Computed values

r2SCAN run on BaLi2O2 [Pnma] finished: volume of the conventional unit cell = 250.4 Å³, number of formula units Z = 4
PET-MAD-S 1.6 (machine-learned potential) run on Cu2Ge2SSe3 [Cmmm] finished: volume of the conventional unit cell (16 atoms) = 292.5 Å³
r2SCAN+rVV10 run on Mn4MgSe5 [P63/mmc] finished: volume of the conventional unit cell = 394.2 Å³, number of atoms in the cell = 20
PBEsol run on In2B3P4Sb [Cm] finished: volume of the conventional unit cell = 345.1 Å³, number of atoms in the cell = 20
r2SCAN+rVV10 run on Bi2GeSe4 [R3m] finished: volume of the conventional unit cell (hexagonal axes, Z = 3) = 573.3 Å³
r2SCAN+D4 run on monoclinic tungsten dioxide finished: volume of the conventional unit cell = 132.5 Å³, number of formula units Z = 4
r2SCAN+rVV10 run on Nb4CuC2S4 [P3m1] finished: volume of the conventional unit cell = 167.8 Å³, number of formula units Z = 1
PET-OMat-S (machine-learned potential) run on Ni2PdPtFe2 [P4/mmm] finished: volume of the conventional unit cell (6 atoms) = 76.98 Å³, volume per atom = 12.83 Å³